{"formula": "1T-vanadium diselenide", "sg": "P-3m1, No. 164", "xc": "r2SCAN with spin-orbit coupling, self-consistent", "magnetic anisotropy constant K (r²SCAN, self-consistent) [MJ/m³]": -0.90, "magnetocrystalline anisotropy energy (MAE) per magnetic atom from self-consistent r²SCAN calculations [meV]": -0.346}
{"formula": "WFe4SiB2", "sg": "I4/mcm, No. 140", "xc": "r2SCAN with spin-orbit coupling, self-consistent", "magnetic anisotropy constant K (r²SCAN, self-consistent) [MJ/m³]": 1.45, "magnetocrystalline anisotropy energy (MAE) per magnetic atom from self-consistent r²SCAN calculations [meV]": 0.194}
{"formula": "BaCr2ReO6", "sg": "P6322", "xc": "r2SCAN with spin-orbit coupling, self-consistent", "magnetic anisotropy constant K (r²SCAN, self-consistent) [MJ/m³]": 11.38, "magnetocrystalline anisotropy energy (MAE) per magnetic atom from self-consistent r²SCAN calculations [meV]": 3.440}